Computed values

| formula | space group | theory | electron density of states mass [m_e] | effective density of conduction states at 300 K [per cm³] | distance to the next conduction band [eV] | hole mass [m_e] | hole density of states mass [m_e] | effective density of valence states at 300 K [per cm³] |
|---|---|---|---|---|---|---|---|---|
| CaBi2O5 | P21/c | r2SCAN | 4.1 | 2.1e+20 | 0.06 | 2.7 | 5.4 | 3.1e+20 |